Simulation summary

At the r²SCAN level, orthorhombic SrGe (strontium monogermanide) (Cmcm) shows an E_above_hull of 18 meV atom⁻¹, a cohesive energy (E_coh) of 3.54 eV atom⁻¹, an electronic DOS g(E_F) of 0.37 per eV per atom, a γ_band of 1.76 mJ/(mol K²) and a density ρ of 4.61 g/cm^3.
According to r²SCAN, tetragonal Ca2Ni4GaP3 (P-4m2) has an E_above_hull of 42 meV atom⁻¹, a cohesive energy (E_coh) of 4.39 eV atom⁻¹, an electronic DOS g(E_F) of 0.57 per eV per atom, a γ_band of 13.4 mJ/(mol K²) and a density ρ of 5.45 g/cm^3.
At the r²SCAN level, monoclinic ScAu6In (C2/m) shows an E_above_hull of 29 meV atom⁻¹, a cohesive energy (E_coh) of 3.78 eV atom⁻¹, an electronic DOS g(E_F) of 0.32 per eV per atom, a γ_band of 6.08 mJ/(mol K²), a density ρ of 15.33 g/cm^3 and a spin-orbit-corrected formation energy per atom of -0.412 eV atom⁻¹.
According to r²SCAN, orthorhombic BaIn2Sn4 (Cmmm) has an E_above_hull of 104 meV atom⁻¹, a cohesive energy (E_coh) of 3.07 eV atom⁻¹, an electronic DOS g(E_F) of 0.40 per eV per atom, a γ_band of 6.65 mJ/(mol K²), a density ρ of 6.48 g/cm^3 and a spin-orbit-corrected formation energy per atom of -0.229 eV atom⁻¹.
At the r²SCAN level, monoclinic YAuGa (C2/m) shows an E_above_hull of 31 meV atom⁻¹, a cohesive energy (E_coh) of 4.35 eV atom⁻¹, an electronic DOS g(E_F) of 0.33 per eV per atom, a γ_band of 2.34 mJ/(mol K²), a density ρ of 9.54 g/cm^3 and a spin-orbit-corrected formation energy per atom of -0.915 eV atom⁻¹.
At the r²SCAN level, tetragonal Ta14Pt (P42/mnm) shows an E_above_hull of 11 meV atom⁻¹, a cohesive energy (E_coh) of 7.94 eV atom⁻¹, an electronic DOS g(E_F) of 0.69 per eV per atom, a γ_band of 24.3 mJ/(mol K²), a density ρ of 16.64 g/cm^3 and a spin-orbit-corrected formation energy per atom of -0.140 eV atom⁻¹.
At the r²SCAN level, cubic CaScZn4 (F-43m) shows an E_above_hull of 62 meV atom⁻¹, a cohesive energy (E_coh) of 2.30 eV atom⁻¹, an electronic DOS g(E_F) of 0.45 per eV per atom, a γ_band of 6.30 mJ/(mol K²) and a density ρ of 5.37 g/cm^3.
According to r²SCAN, tetragonal Zr4TaFe5 (P4/mmm) has an E_above_hull of 120 meV atom⁻¹, a cohesive energy (E_coh) of 5.44 eV atom⁻¹, an electronic DOS g(E_F) of 0.47 per eV per atom, a γ_band of 11.1 mJ/(mol K²), a density ρ of 8.70 g/cm^3 and a spin-orbit-corrected formation energy per atom of -0.035 eV atom⁻¹.
According to r²SCAN, cubic CoTi2S4 (Fd-3m) has an E_above_hull of 30 meV atom⁻¹, a cohesive energy (E_coh) of 5.01 eV atom⁻¹, an electronic DOS g(E_F) of 0.42 per eV per atom, a γ_band of 6.93 mJ/(mol K²) and a density ρ of 3.72 g/cm^3.
At the r2SCAN+U level, trigonal Ba3Mn2ScO9 (P-3m1) shows an E_above_hull of 63 meV atom⁻¹, an electronic DOS g(E_F) of 0.30 per eV per atom, a γ_band of 10.8 mJ/(mol K²) and a density ρ of 6.17 g/cm^3.
At the r2SCAN+U level, triclinic Mn5In3O12 (P1) shows an E_above_hull of 58 meV atom⁻¹, an electronic DOS g(E_F) of 0.13 per eV per atom, a γ_band of 6.4 mJ/(mol K²) and a density ρ of 6.34 g/cm^3.
At the r²SCAN level, EuMnRhGe2 (I-4m2) shows an E_above_hull of 27 meV atom⁻¹, a cohesive energy (E_coh) of 4.43 eV atom⁻¹, an electronic DOS g(E_F) of 0.74 per eV per atom, a γ_band of 8.70 mJ/(mol K²) and a density ρ of 8.19 g/cm^3.
At the r2SCAN+rVV10 level, Tl3Th2PuTe6 (C2/m) shows an E_above_hull of 64 meV atom⁻¹, a cohesive energy (E_coh) of 4.22 eV atom⁻¹, an electronic DOS g(E_F) of 0.43 per eV per atom, a γ_band of 12.1 mJ/(mol K²), a density ρ of 8.13 g/cm^3 and a spin-orbit-corrected formation energy per atom of -0.964 eV atom⁻¹.
At the r²SCAN level, tetragonal W4SiB (P4/mcc) shows an E_above_hull of 40 meV atom⁻¹, a cohesive energy (E_coh) of 7.30 eV atom⁻¹, an electronic DOS g(E_F) of 0.48 per eV per atom, a γ_band of 6.72 mJ/(mol K²), a density ρ of 16.08 g/cm^3 and a spin-orbit-corrected formation energy per atom of -0.167 eV atom⁻¹.
According to r2SCAN+rVV10, monoclinic La6As2P3S (C2/m) has an E_above_hull of 6 meV atom⁻¹, a cohesive energy (E_coh) of 5.73 eV atom⁻¹, an electronic DOS g(E_F) of 0.20 per eV per atom, a γ_band of 5.6 mJ/(mol K²) and a density ρ of 5.51 g/cm^3.
At the r²SCAN level, tetragonal Ca2Pt3Ga4Ge (P-4m2) shows an E_above_hull of 50 meV atom⁻¹, a cohesive energy (E_coh) of 4.45 eV atom⁻¹, an electronic DOS g(E_F) of 0.43 per eV per atom, a γ_band of 10.2 mJ/(mol K²), a density ρ of 8.89 g/cm^3 and a spin-orbit-corrected formation energy per atom of -0.784 eV atom⁻¹.